Simulation summary

| formula | space group | theory | result |
|---|---|---|---|
| Na2NiMn2O6 (sodium nickel manganese oxide) | C2/m | r2SCAN+U | site moments (Ni) -1.65 μB; site moments (Mn) 2.67 μB |
| CuVF6 | P-1 | r2SCAN meta-GGA | site moments (Cu) 0.75 μB; site moments (V) -0.73 μB |
| Ba3AmRu2O9 (barium americium ruthenium oxide) | P63/mmc | r2SCAN meta-GGA | site moments (Am) 4.92 μB; site moments (Ru) -1.25 μB |
| K2LiMnO4 (potassium lithium manganese oxide) | C2/m | r2SCAN+U | site moments (Mn) 1.55 μB |
| Pd2CrTe6 (palladium chromium telluride) | C2/m | r2SCAN+rVV10 | site moments (Cr) 3.03 μB |
| RhPd6Cu intermetallic | P4/mmm | r2SCAN meta-GGA | site moments (Rh) 1.25 μB |
| Ta2CrMn3 | R-3m | r2SCAN meta-GGA | site moments (Ta) -0.24 μB; site moments (Cr) -1.53 μB; site moments (Mn) 2.28 μB |
| CmPtAs | P-6m2 | r2SCAN meta-GGA | site moments (Cm) 6.90 μB; site moments (As) -0.04 μB |
| Tutton salt Rb2Cr(SO4)2·6H2O | - | r2SCAN+U | site moments (Cr) 3.17 μB |
| LiAm(CO3)2 | C2/c | r2SCAN meta-GGA | site moments (Am) 5.60 μB |
| Rb6MnCl8 | Fm-3m | r2SCAN+U+rVV10 | site moments (Mn) 4.55 μB |
| NiRhPtZn intermetallic | I-4m2 | r2SCAN meta-GGA | site moments (Ni) 1.07 μB; site moments (Rh) 0.57 μB; site moments (Pt) 0.23 μB |